Formula, Symmetry, Method, Result
Cs₂V₄O₉, P4₂/m, r2SCAN+U shifted to the HSE06 gap, refractive index extrapolated to infinite wavelength 1.87; optical dielectric constant 3.50; n(589 nm) 1.91; zero-frequency electronic birefringence Δn(0) 0.139; birefringence at 589 nm 0.142; Abbe number (νd) 29
NaPbBiS3, P21/m, r2SCAN+rVV10 shifted to the HSE06 gap, refractive index extrapolated to infinite wavelength 3.11; optical dielectric constant 9.70; n(589 nm) 3.63; zero-frequency electronic birefringence Δn(0) 0.120; birefringence at 589 nm 0.202; direct absorption edge (α = 1 μm⁻¹) 2.15 eV
Cs2SnAs2, Ibam, r2SCAN+rVV10 shifted to the HSE06 gap, refractive index extrapolated to infinite wavelength 2.54; optical dielectric constant 6.44; n(589 nm) 3.08; zero-frequency electronic birefringence Δn(0) 0.317; birefringence at 589 nm 0.388; direct absorption edge (α = 1 μm⁻¹) 2.10 eV
AlSb₂Se₂Cl₄, P1̄, r2SCAN+rVV10 shifted to the HSE06 gap, refractive index extrapolated to infinite wavelength 2.45; optical dielectric constant 6.00; n(589 nm) 2.81; zero-frequency electronic birefringence Δn(0) 0.506; birefringence at 589 nm 1.054; direct absorption edge (α = 1 μm⁻¹) 1.85 eV
Ag2SnGeSe4, Pmn21, r2SCAN+rVV10 shifted to the HSE06 gap, refractive index extrapolated to infinite wavelength 3.16; optical dielectric constant 9.97; zero-frequency electronic birefringence Δn(0) 0.980; birefringence at 589 nm 0.806; direct absorption edge (α = 1 μm⁻¹) 1.71 eV
Sc₂CrSbO₈, Cmmm, r2SCAN+U shifted to the HSE06 gap, refractive index extrapolated to infinite wavelength 2.44; optical dielectric constant 5.95; n(589 nm) 2.99; zero-frequency electronic birefringence Δn(0) 0.531; birefringence at 589 nm 1.095; direct absorption edge (α = 1 μm⁻¹) 1.87 eV
CaBi₂O₄, Cm, r2SCAN shifted to the HSE06 gap, refractive index extrapolated to infinite wavelength 2.28; optical dielectric constant 5.20; n(589 nm) 2.41; zero-frequency electronic birefringence Δn(0) 0.053; birefringence at 589 nm 0.076; Abbe number (νd) 12
Hf₂ON₂, P1, r2SCAN shifted to the HSE06 gap, refractive index extrapolated to infinite wavelength 2.48; optical dielectric constant 6.16; n(589 nm) 2.58; zero-frequency electronic birefringence Δn(0) 0.021; birefringence at 589 nm 0.024; Abbe number (νd) 20
Sr3MgGe2O8, P-3m1, r2SCAN shifted to the HSE06 gap, refractive index extrapolated to infinite wavelength 1.77; optical dielectric constant 3.13; n(589 nm) 1.79; zero-frequency electronic birefringence Δn(0) 0.055; birefringence at 589 nm 0.057; Abbe number (νd) 52
CuGaAlO₄, P4₁22, r2SCAN shifted to the HSE06 gap, refractive index extrapolated to infinite wavelength 1.87; optical dielectric constant 3.50; n(589 nm) 1.90; zero-frequency electronic birefringence Δn(0) 0.133; birefringence at 589 nm 0.156; Abbe number (νd) 33
CaLa₂TiO₆, P2₁/c, r2SCAN shifted to the HSE06 gap, refractive index extrapolated to infinite wavelength 2.08; optical dielectric constant 4.33; n(589 nm) 2.13; zero-frequency electronic birefringence Δn(0) 0.041; birefringence at 589 nm 0.044; Abbe number (νd) 33
CrTa₂O₆, P2₁/c, r2SCAN+U shifted to the HSE06 gap, refractive index extrapolated to infinite wavelength 2.60; optical dielectric constant 6.76; n(589 nm) 1.48; zero-frequency electronic birefringence Δn(0) 0.223; birefringence at 589 nm 1.683; direct absorption edge (α = 1 μm⁻¹) 1.59 eV